Simulation summary

When orthorhombic CrB₄ (Immm, #71) is calculated with r2SCAN meta-GGA, the Vzz at the Cr nucleus is 7.27 ×10²¹ V/m², the electric field gradient asymmetry η at the chromium nucleus is 0.77, the magnitude of the Cr quadrupole coupling constant is 26.4 MHz, the highest Cr NQR frequency is 14.4 MHz, the Vzz at the B nucleus is -0.96 ×10²¹ V/m² and the electric field gradient asymmetry η at the boron nucleus is 0.42.

When orthorhombic IrPt₃ (Pmmm, #47) is calculated with r2SCAN+rVV10 (remark: doubtful: it includes the strain energy of another functional's geometry), the formation enthalpy is 0.06 eV/atom.